Simulation summary

## layered α-LiAlO$_2$
r²SCAN results
d$_{NN}$(Al–O): 1.91 Å
d$_{NN}$(Li–O): 2.10 Å

## C$_8$H$_{11}$N$_5$O$_4$ (P-1)
r²SCAN+rVV10 results
electron density-of-states effective mass: 8.7 m_e
N$_c$ at 300 K: 6.5e+20 cm^-3
E$_{CB2}$ − E$_{CB1}$: 0.00 eV
effective hole mass: 30 m_e
m$_{dh}$*: 16 m_e
valence-band effective DOS at 300 K: 1.7e+21 cm^-3

## Cs4Rb2SbAs (P-6m2)
r²SCAN results
band gap E$_g$ neglecting spin-orbit coupling (r2SCAN): 0.34 eV

## CoBe$_2$Si (I-4m2), double counting: fixed, bands: r2scan, kelvin: 600
r²SCAN+DMFT at 600 K with a fixed double counting results
relative DMFT spectral weight of the magnetic ions at the poorer gap edge (taken as 0 for no gap or a gap set by a wide band): 0.00 %